Simulation summary

compound & space group & functional & result \\
\hline
triclinic Cs4Ga2Se5 & P-1, No. 2 & r2SCAN+rVV10 & unit-cell volume (22 atoms) 779.7 Å³ \\
Ta2RuSi2 & P4/mbm & r2SCAN & unit-cell volume (Z = 2) 149.4 Å³ \\
AcO(NO3) & P-62c & r2SCAN & cell volume 508.3 Å³; number of atoms in the cell 36 \\
orthorhombic YNiAl2 & Cmcm, No. 63 & LDA & conventional cell volume 270.6 Å³; number of formula units Z 4 \\